SG4 run on WTiMo2S8 (space group Imm2, no. 44), uniaxially strained by +2.4% along [001] finished: electronic DOS in a window of about ±0.4 eV centered on the Fermi energy = 0.290 states/eV per atom
r²SCAN+D3(BJ) run on Si2H8NO2P (space group P21/c, no. 14) (remark: doubtful: it relaxed to a cell whose proportions differ from the given one's by over 8%) finished: volume per atom = 11.4 Å³ per atom
r²SCAN run on Mg5Zn3 (space group C2/m, no. 12) finished: enthalpy of formation = -0.05 eV/atom
r²SCAN run on TiZnSn (space group Amm2) finished: 11 component of the elastic stiffness tensor in Voigt notation = 158 GPa, 12 component of the elastic stiffness tensor in Voigt notation = 79.5 GPa, 13 component of the elastic stiffness tensor in Voigt notation = 69.1 GPa, 22 component of the elastic stiffness tensor in Voigt notation = 172 GPa, 23 component of the elastic stiffness tensor in Voigt notation = 65.5 GPa, 33 component of the elastic stiffness tensor in Voigt notation = 158 GPa
r²SCAN+rVV10 run on Tl2SiTe3 (space group P-1, no. 2) finished: enthalpy of formation = -0.24 eV/atom
r²SCAN+rVV10 run on ScSbTe3 (space group Pnma, no. 62), small hole polaron (remark: no self-trapped carrier was found) finished: trapping energy E_trap = 0.00 eV
r²SCAN run on PdSiSe (space group Pca21) finished: enthalpy of formation = -0.47 eV/atom
dielectric-dependent PBE0 run on SiO1.22N0.52 deposited on Ga2AsSb (remark: a learned potential made the glass; this method failed its lab check) finished: calculated gate dielectric bandgap = 6.575 eV
r²SCAN run on Fe2InO4 (space group P2/c), (20-1) surface, ending in O over Fe, O, O, In, O, Fe and O, from the bulk band edges finished: surface ionization energy = 4.71 eV
GGA-PBEsol run on La2AlInO6 (space group R-3, no. 148) (remark: without LO-TO splitting) finished: highest-frequency Γ mode without LO–TO splitting = 687 cm⁻¹
HSE run on CaV2O6 (space group Pbcn) finished: calculated direct band gap = 3.89 eV
r²SCAN run on MgNbIrZn (space group F-43m, no. 216) finished: DOS effective mass m_d* of the conduction band = 0.83 m₀, effective density of states for electrons at room temperature = 1.9e+19 per cm³, spacing of the two lowest CBs = 0.18 eV, hole eff. mass = 0.64 m₀, hole density-of-states effective mass = 2.9 m₀, effective density of states for holes at room temperature = 1.2e+20 per cm³
r²SCAN run on GdBi2O4Cl (space group P4/mmm), at 600 K finished: median mean free path of heat carriers = 9.8 nm, median heat-carrier speed = 2.1 km/s, median lifetime of heat-carrying phonons = 4.8 ps
r²SCAN run on Ti2VMo3 (space group Cmmm, no. 65) finished: calculated bandgap = 0.00 eV
r²SCAN run on Zr4InBiN2 (space group P-6m2, no. 187) finished: DOS at E_F = 0.59 per eV per atom
r²SCAN run on Y2NiPt (space group Amm2, no. 38) finished: volume per atom = 21.2 Å³ per atom